Calculated properties

When VW4Ge3 (I4/mcm) (-0.75% biaxial strain in the (001) plane) is calculated with PBEsol+DMFT, the electronic heat capacity coefficient is 10.824 mJ/(mol K²).
When Fe2AlSi (Pm-3m) is calculated with r2SCAN meta-GGA, the energy above hull (E_hull) is 29 meV atom⁻¹, the atomisation energy per atom is 4.65 eV/atom, the electronic density of states at the Fermi level N(EF) is 0.65 per eV per atom, the bare linear specific-heat coefficient γb is 6.08 mJ/(mol K²) and the density ρ is 6.44 g cm⁻³.
We ran PET-MAD, harmonic, on a structure that the potential relaxed and DFT didn't on Y2Zn2Se5 (P-4m2) and found that its upper-to-lower edge frequency ratio of the lowest phonon band gap (machine-learning potential, 1 if no gap) is 1, its vibrational zero-point energy calculated with a machine learning force field is 27.3 meV atom⁻¹ and its vibrational entropy at 298 K from a machine-learning potential is 326.7 J/(mol K).
When FeRu6Ga5 (Cmmm) is calculated with r2SCAN meta-GGA, the energy above hull (E_hull) is 1 meV atom⁻¹, the atomisation energy per atom is 5.02 eV/atom, the electronic density of states at the Fermi level N(EF) is 0.79 per eV per atom, the bare linear specific-heat coefficient γb is 22.4 mJ/(mol K²) and the density ρ is 10.46 g cm⁻³.
We ran PBEsol+DMFT on Fe5As4 (Imm2) and found that its electronic heat capacity coefficient is 125.64 mJ/(mol K²).
We ran r2SCAN meta-GGA on Mg2IrPt (P4/mmm) and found that its energy above hull (E_hull) is 38 meV atom⁻¹, its atomisation energy per atom is 4.67 eV/atom, its electronic density of states at the Fermi level N(EF) is 0.34 per eV per atom, its bare linear specific-heat coefficient γb is 3.16 mJ/(mol K²), its density ρ is 12.05 g cm⁻³ and its energy of formation including the spin-orbit interaction is -0.584 eV/atom.
We ran r2SCAN meta-GGA on Pr(SO4)(OH) (P21/c) and found that its molar heat capacity at constant volume at 50 K is 24.0 J/(mol K), its molar heat capacity at constant volume at 100 K is 57.6 J/(mol K), its molar heat capacity at constant volume at 200 K is 99.2 J/(mol K), its molar heat capacity at constant volume at 298 K is 125.6 J/(mol K), its molar heat capacity at constant volume at 600 K is 164.8 J/(mol K) and its molar heat capacity at constant volume at 1000 K is 181.6 J/(mol K).
When Ca3Pt9B2As (P-3m1) is calculated with r2SCAN meta-GGA, the energy above hull (E_hull) is 99 meV atom⁻¹, the atomisation energy per atom is 5.57 eV/atom, the electronic density of states at the Fermi level N(EF) is 0.26 per eV per atom, the bare linear specific-heat coefficient γb is 9.2 mJ/(mol K²), the density ρ is 12.79 g cm⁻³ and the energy of formation including the spin-orbit interaction is -0.679 eV/atom.
We ran PBEsol+DMFT on Co3Ni4 (I4/mmm) (at 4 GPa) and found that its electronic heat capacity coefficient is 128.87 mJ/(mol K²).
We ran r2SCAN meta-GGA on Be2Sn2AsP3 (C2) and found that its molar heat capacity at constant volume at 50 K is 34.4 J/(mol K), its molar heat capacity at constant volume at 100 K is 79.2 J/(mol K), its molar heat capacity at constant volume at 200 K is 138.4 J/(mol K), its molar heat capacity at constant volume at 298 K is 165.6 J/(mol K), its molar heat capacity at constant volume at 600 K is 189.6 J/(mol K) and its molar heat capacity at constant volume at 1000 K is 196.0 J/(mol K).
We ran r2SCAN meta-GGA on Ba6PtCu (R-3) and found that its energy above hull (E_hull) is 32 meV atom⁻¹, its atomisation energy per atom is 2.99 eV/atom, its electronic density of states at the Fermi level N(EF) is 0.76 per eV per atom, its bare linear specific-heat coefficient γb is 14.24 mJ/(mol K²), its density ρ is 4.36 g cm⁻³ and its energy of formation including the spin-orbit interaction is -0.247 eV/atom.
We ran GGA-PBEsol on orthorhombic InS and found that its average linear CTE at 300 K is 2.949 ppm/°C, its Gruneisen gamma at 300 K is 0.132, its heat capacity Cp at 300 K is 46.56 J/(mol K) and its entropy at 298.15 K is 71.18 J/(mol K). Experiment gives it a heat capacity of 11.502 cal/(mol K) (298 K) and a standard entropy of 67 J/(mol K) (298.15 K).
When Cs4BiSbCl12 (I41/amd) is calculated with r2SCAN+rVV10, the molar heat capacity at constant volume at 50 K is 214 J/(mol K), the molar heat capacity at constant volume at 100 K is 333 J/(mol K), the molar heat capacity at constant volume at 200 K is 409 J/(mol K), the molar heat capacity at constant volume at 298 K is 430 J/(mol K), the molar heat capacity at constant volume at 600 K is 445 J/(mol K) and the molar heat capacity at constant volume at 1000 K is 446 J/(mol K).
We ran r2SCAN meta-GGA on a-Fe–Nb–B (63 at.% Fe, 13 at.% Nb and 24 at.% B) (remark: a learned potential made the glass) and found that its vibrational entropy S_vib at 300 K is 2.98 k_B per atom and its zero point energy EZP is 50.5 meV atom⁻¹.
When Y4PSe3 (Cmmm) is calculated with r2SCAN meta-GGA, the energy above hull (E_hull) is 0.0 meV atom⁻¹, the atomisation energy per atom is 5.48 eV/atom, the electronic density of states at the Fermi level N(EF) is 0.37 per eV per atom, the bare linear specific-heat coefficient γb is 7.04 mJ/(mol K²) and the density ρ is 5.45 g cm⁻³.
We ran PBEsol+DMFT on Zr2Co2Al (P4/mbm) and found that its electronic heat capacity coefficient is 15.320 mJ/(mol K²).
When Y3Fe (Pnma) is calculated with r2SCAN meta-GGA, the energy above hull (E_hull) is 132 meV atom⁻¹, the atomisation energy per atom is 4.13 eV/atom, the electronic density of states at the Fermi level N(EF) is 0.97 per eV per atom, the bare linear specific-heat coefficient γb is 9.20 mJ/(mol K²) and the density ρ is 4.90 g cm⁻³.
When Mn3Fe2Si3 (P63/mcm) is calculated with r2SCAN, quasi-harmonic to first order, at constant pressure, with the electrons' part, if any, the r2SCAN isobaric heat capacity at 300 K is 180.0 J/(mol K).
We ran r2SCAN meta-GGA on CaPt4Ga2Al (R-3m) and found that its energy above hull (E_hull) is 102 meV atom⁻¹, its atomisation energy per atom is 5.14 eV/atom, its electronic density of states at the Fermi level N(EF) is 0.36 per eV per atom, its bare linear specific-heat coefficient γb is 6.72 mJ/(mol K²), its density ρ is 11.91 g cm⁻³ and its energy of formation including the spin-orbit interaction is -0.844 eV/atom.
When orthorhombic SiAs2 is calculated with r2SCAN+rVV10, the vib. entropy (50 K) is 10.2 J/(mol K), the vib. entropy (100 K) is 29.4 J/(mol K), the vib. entropy (200 K) is 63.3 J/(mol K), the vib. entropy (298 K) is 88.5 J/(mol K), the vib. entropy (600 K) is 137.4 J/(mol K) and the vib. entropy (1000 K) is 174.9 J/(mol K).
We ran r2SCAN meta-GGA on zeolite Li-A(BW) (LiAlSiO4·H2O) and found that its vib. entropy (50 K) is 8 J/(mol K), its vib. entropy (100 K) is 31 J/(mol K), its vib. entropy (200 K) is 85 J/(mol K), its vib. entropy (298 K) is 136 J/(mol K), its vib. entropy (600 K) is 258 J/(mol K) and its vib. entropy (1000 K) is 366 J/(mol K).
We ran r2SCAN+rVV10 on Na2AmSe3 (C2/m) and found that its energy above hull (E_hull) is 45 meV atom⁻¹, its atomisation energy per atom is 3.59 eV/atom, its electronic density of states at the Fermi level N(EF) is 0.35 per eV per atom, its bare linear specific-heat coefficient γb is 4.98 mJ/(mol K²), its density ρ is 5.69 g cm⁻³ and its energy of formation including the spin-orbit interaction is -1.464 eV/atom.
We ran PBEsol+DMFT on Sr2CoCuP2 (P-6m2) and found that its electronic heat capacity coefficient is 23.280 mJ/(mol K²).
We ran PBEsol+DMFT on B2 TiRu (Pm-3m) and found that its electronic heat capacity coefficient is 1.318 mJ/(mol K²).